Task: estimate the LAK result for bcc Mo.
Answer: unit cell volume 32.54 Å³ and number of atoms in the cell 2

Task: estimate the r2SCAN result for Y2TeSe in R3m.
Answer: unit cell volume (hexagonal axes) 319.0 Å³ and number of atoms in the cell 12

Task: estimate the PBE+D3(BJ) result for ZrSe2 in Fm-3m.
Answer: unit cell volume (12 atoms) 277.8 Å³

Task: estimate the PBEsol result for TaCu4Al5 in P4/mmm.
Answer: unit cell volume 136.0 Å³ and number of atoms in the cell 10